Simulation summary

Compound & Symmetry & Theory & Result \\
\hline
ZrPdIn & P-62m & r2SCAN & unscreened plasma energy of free electrons 2.35 eV; least unscreened plasma energy over polarisations 0.87 eV; lowest plasmon 12.42 eV; sunlight absorbed by an opaque piece 45 %; daylight through a 10 nm film 19 %; width of hyperbolic range 0.21 eV \\
Sc1 Zr2 & C2/m & r2SCAN & unscreened plasma energy of free electrons 2.75 eV; least unscreened plasma energy over polarisations 2.31 eV; lowest plasmon 8.93 eV; sunlight absorbed by an opaque piece 40 %; daylight through a 10 nm film 18 %; width of hyperbolic range 0.00 eV \\
TaW3 & Cmcm & r2SCAN & unscreened plasma energy of free electrons 6.46 eV; least unscreened plasma energy over polarisations 5.86 eV; plasmonic quality −ε1/ε2 at 633 nm 0.21; sunlight absorbed by an opaque piece 37 %; daylight through a 10 nm film 22 %; width of hyperbolic range 0.00 eV \\
Y2Zn5Al3 & P-4m2 & r2SCAN & unscreened plasma energy of free electrons 5.04 eV; least unscreened plasma energy over polarisations 4.78 eV; lowest plasmon 13.53 eV; plasmonic quality −ε1/ε2 at 633 nm 0.03; sunlight absorbed by an opaque piece 38 %; daylight through a 10 nm film 19 % \\
Nb13 Ti3 & Amm2 & r2SCAN & unscreened plasma energy of free electrons 5.98 eV; least unscreened plasma energy over polarisations 5.88 eV; lowest plasmon 10.37 eV; plasmonic quality −ε1/ε2 at 633 nm 0.29; sunlight absorbed by an opaque piece 31 %; daylight through a 10 nm film 25 % \\
Ag4 Al2 Mg3 & C2/m & r2SCAN & unscreened plasma energy of free electrons 6.15 eV; least unscreened plasma energy over polarisations 5.87 eV; lowest plasmon 10.00 eV; plasmonic quality −ε1/ε2 at 633 nm 0.36; sunlight absorbed by an opaque piece 29 %; daylight through a 10 nm film 15 % \\
Cu1 Ge3 La2 Pd4 & P$\bar{4}$m2 & r2SCAN & unscreened plasma energy of free electrons 4.22 eV; least unscreened plasma energy over polarisations 3.46 eV; lowest plasmon 12.91 eV; plasmonic quality −ε1/ε2 at 633 nm 0.12; sunlight absorbed by an opaque piece 42 %; daylight through a 10 nm film 34 % \\
Ag3 Ca3 Zn8 & Immm & r2SCAN & unscreened plasma energy of free electrons 4.84 eV; least unscreened plasma energy over polarisations 4.41 eV; lowest plasmon 10.64 eV; plasmonic quality −ε1/ε2 at 633 nm 1.3; sunlight absorbed by an opaque piece 24 %; daylight through a 10 nm film 29 % \\
Ir6 Ru1 W5 & Immm & r2SCAN & unscreened plasma energy of free electrons 5.02 eV; least unscreened plasma energy over polarisations 4.48 eV; sunlight absorbed by an opaque piece 35 %; daylight through a 10 nm film 12 %; width of hyperbolic range 0.00 eV; mean interband ε2 from 800 to 2500 nm 61 \\
Au2 Cs2 Tl1 & C2/c & r2SCAN & unscreened plasma energy of free electrons 1.66 eV; least unscreened plasma energy over polarisations 1.45 eV; lowest plasmon 6.79 eV; sunlight absorbed by an opaque piece 59 %; daylight through a 10 nm film 37 %; width of hyperbolic range 0.00 eV \\
Y2N & P-3m1 & r²SCAN+rVV10 & unscreened plasma energy of free electrons 2.50 eV; least unscreened plasma energy over polarisations 2.15 eV; lowest plasmon 12.43 eV; sunlight absorbed by an opaque piece 60 %; daylight through a 10 nm film 61 %; width of hyperbolic range 0.00 eV \\
Bi1 Mg3 N1 & C2/m & r2SCAN & unscreened plasma energy of free electrons 4.94 eV; least unscreened plasma energy over polarisations 1.91 eV; lowest plasmon 11.84 eV; plasmonic quality −ε1/ε2 at 633 nm 0.17; sunlight absorbed by an opaque piece 45 % \\
In1 Mg4 Sn4 & I4/m & r2SCAN & unscreened plasma energy of free electrons 6.67 eV; least unscreened plasma energy over polarisations 6.16 eV; lowest plasmon 12.58 eV; plasmonic quality −ε1/ε2 at 633 nm 1.5; sunlight absorbed by an opaque piece 16 %; daylight through a 10 nm film 15 % \\
As1 Hf1 P1 Ti1 & P$\bar{6}$m2 & r2SCAN & unscreened plasma energy of free electrons 2.58 eV; least unscreened plasma energy over polarisations 1.94 eV; lowest plasmon 19.70 eV; sunlight absorbed by an opaque piece 47 %; daylight through a 10 nm film 25 %; width of hyperbolic range 0.00 eV \\
SrMg2Au3 & Cmcm & r2SCAN & unscreened plasma energy of free electrons 4.44 eV; least unscreened plasma energy over polarisations 4.17 eV; lowest plasmon 8.37 eV; plasmonic quality −ε1/ε2 at 633 nm 0.72; sunlight absorbed by an opaque piece 31 %; daylight through a 10 nm film 32 % \\
Y2Al2Sn & P4/mbm & r2SCAN & unscreened plasma energy of free electrons 3.11 eV; least unscreened plasma energy over polarisations 2.67 eV; lowest plasmon 13.82 eV; plasmonic quality −ε1/ε2 at 633 nm 0.08; sunlight absorbed by an opaque piece 41 %; daylight through a 10 nm film 22 % \\
Al1 Ba2 Ga3 & Fmmm & r2SCAN & unscreened plasma energy of free electrons 2.72 eV; least unscreened plasma energy over polarisations 1.53 eV; lowest plasmon 1.94 eV; width of clear window above plasmon 0.00 eV; sunlight absorbed by an opaque piece 53 %; daylight through a 10 nm film 48 % \\
Mn1 W8 & I4/mmm & r2SCAN & unscreened plasma energy of free electrons 5.24 eV; least unscreened plasma energy over polarisations 5.16 eV; lowest plasmon 16.11 eV; plasmonic quality −ε1/ε2 at 633 nm 0.06; sunlight absorbed by an opaque piece 37 %; daylight through a 10 nm film 20 % \\
O1 Ta6 & C2/m & r2SCAN & unscreened plasma energy of free electrons 4.18 eV; least unscreened plasma energy over polarisations 3.13 eV; lowest plasmon 21.52 eV; sunlight absorbed by an opaque piece 42 %; daylight through a 10 nm film 20 %; width of hyperbolic range 0.00 eV \\
YIn2Ga & P4/mmm & r2SCAN & unscreened plasma energy of free electrons 6.48 eV; least unscreened plasma energy over polarisations 6.06 eV; lowest plasmon 12.70 eV; plasmonic quality −ε1/ε2 at 633 nm 0.44; sunlight absorbed by an opaque piece 29 %; daylight through a 10 nm film 15 % \\
Hf3NiIr2ZnGa2 & Amm2 & r2SCAN & unscreened plasma energy of free electrons 2.72 eV; least unscreened plasma energy over polarisations 1.94 eV; lowest plasmon 17.85 eV; sunlight absorbed by an opaque piece 46 %; daylight through a 10 nm film 22 %; width of hyperbolic range 0.00 eV \\
Bi1 C2 In1 Sc4 & P$\bar{6}$m2 & r2SCAN & unscreened plasma energy of free electrons 4.13 eV; least unscreened plasma energy over polarisations 0.49 eV; lowest plasmon 13.19 eV; sunlight absorbed by an opaque piece 47 %; daylight through a 10 nm film 37 %; width of hyperbolic range 0.30 eV \\
Sr2MgPd4As3 & P-4m2 & r2SCAN & unscreened plasma energy of free electrons 3.73 eV; least unscreened plasma energy over polarisations 3.15 eV; lowest plasmon 13.14 eV; plasmonic quality −ε1/ε2 at 633 nm 0.41; sunlight absorbed by an opaque piece 46 %; daylight through a 10 nm film 47 % \\
Ag1 Pd4 Sb1 & C2/m & r2SCAN & unscreened plasma energy of free electrons 5.42 eV; least unscreened plasma energy over polarisations 4.44 eV; plasmonic quality −ε1/ε2 at 633 nm 0.51; sunlight absorbed by an opaque piece 34 %; daylight through a 10 nm film 30 %; width of hyperbolic range 0.00 eV \\
Pt1 Sc1 Si2 & Cmcm & r2SCAN & unscreened plasma energy of free electrons 4.32 eV; least unscreened plasma energy over polarisations 2.90 eV; lowest plasmon 18.24 eV; sunlight absorbed by an opaque piece 45 %; daylight through a 10 nm film 29 %; width of hyperbolic range 0.00 eV \\
Au1 Ba2 Pd1 & P2$_{1}$/m & r2SCAN & unscreened plasma energy of free electrons 3.69 eV; least unscreened plasma energy over polarisations 3.16 eV; lowest plasmon 7.86 eV; sunlight absorbed by an opaque piece 54 %; daylight through a 10 nm film 39 %; width of hyperbolic range 0.00 eV \\
Co8 Pd1 & I4/mmm & r2SCAN & unscreened plasma energy of free electrons 6.80 eV; plasmonic quality −ε1/ε2 at 633 nm 0.46; sunlight absorbed by an opaque piece 28 %; daylight through a 10 nm film 20 %; mean interband ε2 from 800 to 2500 nm 37 \\
Al1 Co2 Pt2 Ti2 Zn1 & P$\bar{4}$m2 & r2SCAN & unscreened plasma energy of free electrons 2.90 eV; least unscreened plasma energy over polarisations 2.75 eV; lowest plasmon 15.49 eV; sunlight absorbed by an opaque piece 50 %; daylight through a 10 nm film 17 %; width of hyperbolic range 0.00 eV \\
TiNbRu2 & Fm-3m & r2SCAN & unscreened plasma energy of free electrons 4.84 eV; lowest plasmon 10.49 eV; sunlight absorbed by an opaque piece 42 %; daylight through a 10 nm film 12 %; mean interband ε2 from 800 to 2500 nm 31 \\
Ac1 N1 Rh1 Si1 & P4/nmm & r2SCAN & unscreened plasma energy of free electrons 3.86 eV; least unscreened plasma energy over polarisations 3.72 eV; lowest plasmon 15.05 eV; sunlight absorbed by an opaque piece 61 %; daylight through a 10 nm film 59 %; width of hyperbolic range 0.00 eV \\
Au1 P2 Sc1 & P4/nmm & r2SCAN & unscreened plasma energy of free electrons 4.85 eV; least unscreened plasma energy over polarisations 2.20 eV; lowest plasmon 17.36 eV; sunlight absorbed by an opaque piece 43 %; daylight through a 10 nm film 22 %; width of hyperbolic range 0.06 eV \\
Fe1 Ir2 Mo1 & I4/mmm & r2SCAN & unscreened plasma energy of free electrons 6.04 eV; least unscreened plasma energy over polarisations 5.88 eV; sunlight absorbed by an opaque piece 37 %; daylight through a 10 nm film 11 %; width of hyperbolic range 0.00 eV; mean interband ε2 from 800 to 2500 nm 35 \\